DFT results

| Crystal | Space group | Theory | Remark | Result |
|---|---|---|---|---|
| tantalum niobium tungsten carbide (Ta2NbWC2) | P3m1 | vdW-DF3-opt2 | doubtful: it includes the strain energy of another functional's geometry | E_f -0.50 eV/atom |
| lithium mercury gallium sulfide (LiHg2GaS4) | I-4 | r2SCAN+rVV10 | - | atomic volume 22.3 A^3/atom |